formula & space group & system & observed & functional & remark & result \\
\hline
TiAg2Zn4 & Cmmm & - & - & r2SCAN & - & distance to the convex hull 81 meV per atom; cohesive energy E_c 2.40 eV atom⁻¹; density of states at the Fermi energy 0.34 per eV per atom; bare linear specific-heat coefficient γ_b 5.53 mJ/(mol K²); D_calc 8.02 g/cc \\
Zn3MnSe4 & P-43m & - & - & r2SCAN & - & phonon contribution to the entropy (T = 50 K) 40.0 J/(mol K); phonon contribution to the entropy (T = 100 K) 112.0 J/(mol K); phonon contribution to the entropy (T = 200 K) 224.0 J/(mol K); phonon contribution to the entropy (T = 298 K) 297.6 J/(mol K); phonon contribution to the entropy (T = 600 K) 433.6 J/(mol K); phonon contribution to the entropy (T = 1000 K) 535.2 J/(mol K) \\
RbCeCuCl6 & P-1 & - & - & r2SCAN+rVV10 & - & distance to the convex hull 83 meV per atom; cohesive energy E_c 3.86 eV atom⁻¹; density of states at the Fermi energy 1.11 per eV per atom; bare linear specific-heat coefficient γ_b 23.67 mJ/(mol K²); D_calc 2.99 g/cc \\
Pd3Bi with 12 of 24 Pd atoms replaced by Au and 4 of 8 Bi atoms by Pb & - & - & - & r2SCAN & it fails the test of stability & relative volume of formation -9.71 %; formation energy -0.142 eV/atom; E(compound) − E(competing phases) 0.051 eV/atom \\
Sc4P3S & Pm-3m & - & - & PBEsol & - & directionally averaged linear coefficient of thermal expansion (CTE) at room temperature 9.819 ppm/°C; Gruneisen gamma at room temperature 1.527; C_p at room temperature 179.76 J/(mol K); third-law entropy at 298.15 K 185.28 J/(mol K) \\
GaAl5P3As3 & Pmm2 & - & - & PET-OMAD-S (machine-learned potential) & - & lowest q = 0 optical phonon frequency ν_opt (minus sign if imaginary) 64.33 cm-1; directionally averaged linear coefficient of thermal expansion (CTE) at room temperature 3.236 ppm/°C; Gruneisen gamma at room temperature 0.434; C_p at room temperature 260.3 J/(mol K); third-law entropy at 298.15 K 314.5 J/(mol K) \\
NbMoNiAl & F-43m & - & - & PBEsol+DMFT & - & Sommerfeld constant 5.080 mJ/(mol K²) \\
Mg2AuGa3 & Pmm2 & - & - & r2SCAN & - & distance to the convex hull 46 meV per atom; cohesive energy E_c 2.81 eV atom⁻¹; density of states at the Fermi energy 0.27 per eV per atom; bare linear specific-heat coefficient γ_b 3.84 mJ/(mol K²); D_calc 6.89 g/cc; ΔH_f (incl. SOC) -0.261 eV atom⁻¹ \\
chi-WCo3 & - & ε_biax = -2.4% in the (0001) plane & - & PBEsol+DMFT & - & Sommerfeld constant 17.088 mJ/(mol K²) \\
ZrGeSeS3 & Cmc21 & - & - & r2SCAN+rVV10 & - & isochoric molar heat capacity at 50 K 31.8 J/(mol K); isochoric molar heat capacity at 100 K 78.6 J/(mol K); isochoric molar heat capacity at 200 K 121.2 J/(mol K); isochoric molar heat capacity at 298 K 135.0 J/(mol K); isochoric molar heat capacity at 600 K 145.8 J/(mol K); isochoric molar heat capacity at 1000 K 148.2 J/(mol K) \\
Lu3Ni2Ge3 & Cmcm & - & - & r2SCAN & - & distance to the convex hull 0.0 meV per atom; cohesive energy E_c 5.09 eV atom⁻¹; density of states at the Fermi energy 0.29 per eV per atom; bare linear specific-heat coefficient γ_b 5.44 mJ/(mol K²); D_calc 10.05 g/cc \\
Ba3CoSn2O9 & P-3m1 & - & - & r2SCAN+U & - & phonon contribution to the entropy (T = 50 K) 26 J/(mol K); phonon contribution to the entropy (T = 100 K) 99 J/(mol K); phonon contribution to the entropy (T = 200 K) 248 J/(mol K); phonon contribution to the entropy (T = 298 K) 363 J/(mol K); phonon contribution to the entropy (T = 600 K) 600 J/(mol K); phonon contribution to the entropy (T = 1000 K) 786 J/(mol K) \\
Pd7InTe2 & I4/mmm & - & - & r2SCAN & - & distance to the convex hull 35 meV per atom; cohesive energy E_c 3.94 eV atom⁻¹; density of states at the Fermi energy 0.46 per eV per atom; bare linear specific-heat coefficient γ_b 10.9 mJ/(mol K²); D_calc 10.13 g/cc; ΔH_f (incl. SOC) -0.366 eV atom⁻¹ \\
CuCoIrS4 & Imma & - & - & r2SCAN & - & distance to the convex hull 6 meV per atom; cohesive energy E_c 4.44 eV atom⁻¹; density of states at the Fermi energy 0.64 per eV per atom; bare linear specific-heat coefficient γ_b 10.57 mJ/(mol K²); D_calc 6.54 g/cc; ΔH_f (incl. SOC) -0.502 eV atom⁻¹ \\
Hf5ZrC6 & C2/m & - & - & r2SCAN & - & distance to the convex hull 2 meV per atom; cohesive energy E_c 8.00 eV atom⁻¹; density of states at the Fermi energy 0.12 per eV per atom; bare linear specific-heat coefficient γ_b 3.4 mJ/(mol K²); D_calc 11.61 g/cc; ΔH_f (incl. SOC) -1.071 eV atom⁻¹ \\
Ca2Zn10Al & Pnnm & - & - & r2SCAN & - & distance to the convex hull 60 meV per atom; cohesive energy E_c 1.93 eV atom⁻¹; density of states at the Fermi energy 0.25 per eV per atom; bare linear specific-heat coefficient γ_b 7.5 mJ/(mol K²); D_calc 5.48 g/cc \\
Ba4Ag2O7 & P21/c & - & - & r2SCAN+U, quasi-harmonic to first order, at constant pressure, with the electrons' part, if any & - & heat capacity at constant pressure at room temperature (r2SCAN+U) 290 J/(mol K) \\
Ca6CuGa5 & Cmmm & - & - & r2SCAN & - & distance to the convex hull 80 meV per atom; cohesive energy E_c 2.95 eV atom⁻¹; density of states at the Fermi energy 0.56 per eV per atom; bare linear specific-heat coefficient γ_b 16.0 mJ/(mol K²); D_calc 3.77 g/cc \\
CaBi4Cu3O12 & Im-3 & - & - & r2SCAN+U & - & distance to the convex hull 100 meV per atom; density of states at the Fermi energy 0.13 per eV per atom; bare linear specific-heat coefficient γ_b 6.2 mJ/(mol K²); D_calc 7.91 g/cc; ΔH_f (incl. SOC) -1.119 eV atom⁻¹ \\
HfTa5C5 & C2/m & - & - & r2SCAN & - & distance to the convex hull 32 meV per atom; cohesive energy E_c 8.42 eV atom⁻¹; density of states at the Fermi energy 0.28 per eV per atom; bare linear specific-heat coefficient γ_b 7.3 mJ/(mol K²); D_calc 14.22 g/cc; ΔH_f (incl. SOC) -0.763 eV atom⁻¹ \\
Ti5Si3 & P63/mcm & - & heat capacity 187 J/(mol K) (298.15 K) & r2SCAN & - & isobaric heat capacity at room temperature 177.6 J/(mol K); specific heat c at room temperature 0.550 kJ/(kg K); molar electronic heat capacity C_e 3.2 J/(mol K) \\
SrAlSi & P63/mmc & - & SrAlSi (phase not stated): Sommerfeld coefficient 5.4 mJ/(mol K²) & r2SCAN & - & distance to the convex hull 0.0 meV per atom; cohesive energy E_c 3.81 eV atom⁻¹; density of states at the Fermi energy 0.41 per eV per atom; bare linear specific-heat coefficient γ_b 2.91 mJ/(mol K²); D_calc 3.17 g/cc \\
Pd3PtCu12 & P4/mmm & - & - & r2SCAN & - & distance to the convex hull 3 meV per atom; cohesive energy E_c 4.16 eV atom⁻¹; density of states at the Fermi energy 0.39 per eV per atom; bare linear specific-heat coefficient γ_b 14.7 mJ/(mol K²); D_calc 10.68 g/cc; ΔH_f (incl. SOC) -0.110 eV atom⁻¹ \\
Ba3Ag2PuO9 & P-3m1 & - & - & r2SCAN & - & distance to the convex hull 27 meV per atom; cohesive energy E_c 4.81 eV atom⁻¹; density of states at the Fermi energy 0.14 per eV per atom; bare linear specific-heat coefficient γ_b 5.0 mJ/(mol K²); D_calc 7.42 g/cc; ΔH_f (incl. SOC) -2.144 eV atom⁻¹ \\